DFT results

r2SCAN meta-GGA gives Zr<sub>6</sub>NbZn (Fmmm, no. 69) a magnitude of C<sub>Q</sub>(Zn) of 1.26 MHz and a highest nuclear quadrupole resonance frequency of zinc of 0.337 MHz.
r2SCAN+rVV10 gives NaInThBr6 (P-31c) an energy above the convex hull of 39 meV atom⁻¹, an atomisation energy per atom of 3.74 eV per atom, a D<sub>calc</sub> of 4.32 g/cm3 and a formation energy with SOC of -1.621 eV per atom.
r2SCAN with HSE06 band edges predicts that an O monovacancy (VO) in cristobalite-type germanium dioxide (P4<sub>1</sub>2<sub>1</sub>2, no. 92) (in the growth environment that most promotes this defect) has a defect formation energy E^f for a mid-gap Fermi level of 0.66 eV.
r2SCAN+rVV10 predicts that CsPb<sub>3</sub>Cl<sub>7</sub> (C2/m, no. 12) has a b-axis hole effective mass of 1.1 m_e, an effective mass of holes at 5° to the c-axis of 2.3 m_e and a hole eff. mass (5° from bc-plane normal) of 3.1 m_e.
r2SCAN+rVV10 predicts that C14H7NaO8 (P-1) has a V<sub>zz</sub>(Na) of -1.14 ×10²¹ V/m², an EFG asymmetry parameter η at the Na site of 0.69, a magnitude of C<sub>Q</sub>(Na) of 2.86 MHz and a highest nuclear quadrupole resonance frequency of sodium of 1.54 MHz.
r2SCAN+rVV10 predicts that antimony arsenide (R3m, no. 160) has a nearest-neighbour bond length d(Sb–As) of 2.72 Å.
r2SCAN+rVV10 predicts that AgSnSe (P2<sub>1</sub>/c, no. 14) has a product of resistivity and electron mean free path along the least favourable axis of 190 ×10⁻¹⁶ Ω m².
r2SCAN meta-GGA predicts that KLi<sub>2</sub>LaCl<sub>6</sub> (R3, no. 146) has a formation energy from the elements of -2.35 eV per atom.